Calculated properties

- Ba₂LaSbO₆ (space group R3̄, rhombohedral): r2SCAN energy above the hull (EAH) 0.0 meV per atom, cohesive energy of the solid 5.62 eV atom⁻¹, crystal density 6.49 g/cc, DFT+SOC formation energy -2.859 eV atom⁻¹
- Cs₂IrAgH₆ (space group P3̄m1, trigonal): r2SCAN energy above the hull (EAH) 7 meV per atom, cohesive energy of the solid 2.88 eV atom⁻¹, crystal density 5.24 g/cc, DFT+SOC formation energy -0.346 eV atom⁻¹
- Rb₂BaOsO₆ (space group R3̄, rhombohedral): r2SCAN energy above the hull (EAH) 4 meV per atom, cohesive energy of the solid 4.66 eV atom⁻¹, crystal density 5.60 g/cc, DFT+SOC formation energy -1.794 eV atom⁻¹
- Sr₂Au (space group Cmc2₁, orthorhombic): r2SCAN energy above the hull (EAH) 21 meV per atom, cohesive energy of the solid 2.91 eV atom⁻¹, crystal density 5.50 g/cc, DFT+SOC formation energy -0.570 eV atom⁻¹
- LiMn₂(P₂O₇)₂ (space group P1, triclinic): r2SCAN+U energy above the hull (EAH) 78 meV per atom, crystal density 3.10 g/cc
- Nd₆Si₄S₁₇ (space group P1̄, triclinic): r2SCAN (remark: 4f levels left out) energy above the hull (EAH) 9 meV per atom, crystal density 4.00 g/cc [experimental value: density = 4.104 g/cm³ (triclinic, calculated from X-ray cell)]
- Ba₆Te₃Se₂S (space group C2/m, monoclinic): r2SCAN+rVV10 energy above the hull (EAH) 21 meV per atom, cohesive energy of the solid 4.69 eV atom⁻¹, crystal density 4.98 g/cc, DFT+SOC formation energy -2.240 eV atom⁻¹
- Gd₃ONS₂ (space group C2/m, monoclinic): r2SCAN energy above the hull (EAH) 5 meV per atom, cohesive energy of the solid 6.27 eV atom⁻¹, crystal density 6.68 g/cc
- ZnCr2O(PO4)2 (space group Pnma): r2SCAN+U energy above the hull (EAH) 49 meV per atom, crystal density 4.02 g/cc
- SrPuCl6 (space group R-3): r2SCAN+U energy above the hull (EAH) 15 meV per atom, crystal density 3.62 g/cc
- RaSrMn₂O₆ (space group P6₃/mmc, hexagonal): r2SCAN+U energy above the hull (EAH) 31 meV per atom, crystal density 6.86 g/cc, DFT+SOC formation energy -2.487 eV atom⁻¹
- K₃NaRu₂O₈ (space group C2/c, monoclinic): r2SCAN energy above the hull (EAH) 21 meV per atom, cohesive energy of the solid 4.26 eV atom⁻¹, crystal density 3.38 g/cc
- Sr₆Br₅Cl₇ (space group Amm2, orthorhombic): r2SCAN+rVV10 energy above the hull (EAH) 103 meV per atom, cohesive energy of the solid 4.22 eV atom⁻¹, crystal density 3.08 g/cc
- glaserite-type K₃HoV₂O₈: r2SCAN (remark: 4f levels left out) energy above the hull (EAH) 0.0 meV per atom, crystal density 3.75 g/cc
- Ca₃Bi₂ (space group R3̄c, rhombohedral): r2SCAN+rVV10 energy above the hull (EAH) 103 meV per atom, cohesive energy of the solid 3.30 eV atom⁻¹, crystal density 4.64 g/cc, DFT+SOC formation energy -0.933 eV atom⁻¹ [experimental value: Ca3Bi2 (phase not stated): formation enthalpy = -528 kJ/mol]
- Tl₂PbNpF₈ (space group I4̄m2, tetragonal): r2SCAN energy above the hull (EAH) 20 meV per atom, cohesive energy of the solid 4.48 eV atom⁻¹, crystal density 7.72 g/cc, DFT+SOC formation energy -2.885 eV atom⁻¹